Calculated properties

Calculations on Sr on Ag's site in Ag2HgSnTe2S2 in C2 with DFT-HSE06 yield a charge-state transition level (+/0) referenced to the VBM of 0.65 eV and a charge-state transition level (+/0) under the CBM of 0.00 eV. Calculations on V₃Au₂ in I4/mmm, No. 139 with vdW-DF3-opt1 yield a volume of 15 Å³ per atom. With DFT-r2SCAN, we obtain for Mg₄Pd₃In₈ in P4̄m2, No. 115 a L* value of 93, a CIE a* of 0.00, a b* value of 2 and a C*_ab of 2. With DFT-r2SCAN, we obtain for Sr₂AuGa₃Sn₄ in P4̄m2, No. 115 a main component V_zz of the EFG tensor at Sr of 1.18 ×10²¹ V/m², an EFG asymmetry parameter η at the Sr site of 0.78, a Sr NQCC (absolute value) of 8.71 MHz and a frequency of the uppermost Sr NQR line of 1.38 MHz. Calculations on CuGeP2 in I-42d with DFT-r2SCAN yield a C11 of 105 GPa, a C12 of 93.3 GPa, a C13 of 78.1 GPa, a C33 of 126 GPa, a C44 of 33.4 GPa and a C66 of 53.0 GPa. With DFT-r2SCAN, we obtain for Ta3MoMn2 in P4/mmm a modulus of rigidity of 97.6 GPa, a Young's modulus (Y) of 258 GPa, a Poisson ratio (ν) of 0.32, a density ρ of 13.8 g/cm³, a bulk modulus of 243 GPa and a universal anisotropy index A^U of 0.46. Calculations on a single antimony impurity atom in SrPtGe in P2₁3, No. 198 with DFT-r2SCAN (remark: it replaces Ge; with a chemical potential of -1.19 eV for the replaced atom) yield a dissolution energy from the elemental solute of -1.19 eV. With r2SCAN+rVV10, we obtain for La₄As₃ in I4̄3d, No. 220 a K_0 of 68 GPa. With DFT-HSE06, we obtain for Sn2RuTe2 in P21 a calculated VBM–CBM gap of 0.8 eV. With r2SCAN+U, we obtain for TiTa₂O₆ in P4₂/mnm, No. 136 a vibrational free energy at 50 K of 66 meV per atom, a vibrational free energy at 100 K of 64 meV per atom, a vibrational free energy at 200 K of 55 meV per atom, a vibrational free energy at 298 K of 39 meV per atom, a vibrational free energy at 600 K of -48 meV per atom and a vibrational free energy at 1000 K of -218 meV per atom. With DFT-r2SCAN, we obtain for Au₂Te₂Se in C2/m, No. 12 an average DOS within approximately ±0.2 eV of the Fermi level of 0.458 states/eV per atom, a Hill-averaged shear modulus G_H of 26.25 GPa, a Hill-averaged Young's modulus of 71.24 GPa, a Poisson's ratio (Hill) of 0.357, a polycrystalline longitudinal sound velocity of 3.406 km/s and a S-wave velocity of the polycrystalline material of 1.606 km/s. Calculations on Co₂NiAl₃ in P4/mmm, No. 123 with DFT-r2SCAN yield a total magnetic moment per atom of 0.0 Bohr magnetons per atom. With r2SCAN with spin–orbit coupling, we obtain for Y₂MgGe₂ in P4/mbm, No. 127 (remark: The undoped crystal's own electrons and holes change the coefficient by 10 μV/K or more up to 10²¹ per cm³ at 300 K, up to 10²¹ at 600 K and up to 10²¹ at 900 K, and the second set's often at heavier doping and lower temperature too. Those values hang on the overlap, and on giving electrons and holes the same relaxation time. r2SCAN can close a real gap. HSE06 gives these bands no gap) an undoped electrical conductivity over relaxation time at 300 K of 140 ×10¹⁸ per Ω m s, an undoped electrical conductivity over relaxation time at 600 K of 140 ×10¹⁸ per Ω m s and an undoped electrical conductivity over relaxation time at 900 K of 140 ×10¹⁸ per Ω m s. With DFT-r2SCAN, we obtain for Ca2MnAlS5 in Cmc21 a C44 of 21.1 GPa, a C55 of 33.0 GPa and a C66 of 31.7 GPa. Calculations on SrEu₂Ti₂O₇ in I4/mmm, No. 139 with DFT-HSE06 yield a calculated VBM–CBM gap of 0.6 eV. With DFT-HSE06, we obtain for the point defect Hᵢ in α-MgSO₄ a charge-state transition level (+/-) referenced to the VBM of 4.49 eV and a charge-state transition level (+/-) under the CBM of 3.30 eV.